Calculated properties

Mo₂Ni₆Ru₃W (No. 12) by PBEsol → compression modulus 284 GPa
jadarite B₃HLiNaO₈Si by r2SCAN → compression modulus 58 GPa
NbPt (Pmma) by PBEsol → compression modulus 256 GPa
Sr2Mg2Zn15 (R-3m) by r2SCAN → compression modulus 66 GPa
antifluorite Li₂Te by r2SCAN → compression modulus 27 GPa
Sc2RhPtGa4 (Amm2) by r2SCAN → compression modulus 127 GPa
Hf₂N₂S (No. 194) by PBEsol → compression modulus 184 GPa
Co₂S₃ (No. 60) by r2SCAN → compression modulus 148 GPa
La3ZrO (Pm-3m) by r2SCAN+rVV10 → compression modulus 66 GPa
Ga₁₂HgP₄Rb₄Sb₆ (No. 217) by r2SCAN → compression modulus 53 GPa
Pd₄Sc₃Zn (No. 166) by r2SCAN → compression modulus 126 GPa
Fe₆Ga₆Lu (No. 71) by r2SCAN → compression modulus 131 GPa
GeMn₂ (No. 194) by r2SCAN → compression modulus 87 GPa
Ca₆HfS₃Se₅ (No. 42) by PBEsol → compression modulus 49 GPa
Ca₂LaRh₂ (No. 71) by r2SCAN → compression modulus 53 GPa
SrTi2O5 (C2) by r2SCAN → compression modulus 158 GPa
Br₃KSn (No. 63) by PET-OMAD-S (machine-learned potential) → compression modulus 19 GPa
BCu₂S₃ (No. 36) by r2SCAN → compression modulus 104 GPa
NbMoSSe3 (P3m1) by rVV10 → compression modulus 50 GPa
Ir₃La₂Ni (No. 166) by r2SCAN → compression modulus 167 GPa
As₄Hf₂Pd (No. 115) by PET-MAD-S 1.6 (machine-learned potential) → compression modulus 122 GPa
HNaO₈P₂Zn₂ (No. 2) by r2SCAN → compression modulus 46 GPa
Cs6Ni5F16 (Cmce) by r2SCAN+U → compression modulus 35 GPa
Al₂BaZn₃ (No. 63) by r2SCAN+rVV10 → compression modulus 59 GPa
Ni3CuAl3 (R3m) by PET-OMat-S (machine-learned potential) → compression modulus 129 GPa
Sc2CI2 (P-3m1) by r2SCAN+D4 → compression modulus 40 GPa
Ge₂Na₅ (No. 166) by r2SCAN+rVV10 → compression modulus 23 GPa
AgIrTe₂ (No. 166) by r2SCAN+rVV10 → compression modulus 78 GPa
CaIn₄O₈Sr (No. 216) by PBEsol → compression modulus 127 GPa
Ba4Tl3InBiAs3 (Cm) by MACE-MPA-0+D3(BJ) (machine-learned potential) → compression modulus 33 GPa
AgCuCdSnSe4 (I-4) by PBEsol → compression modulus 58 GPa
InNi₂Sm₂ (No. 65) by r2SCAN → compression modulus 79 GPa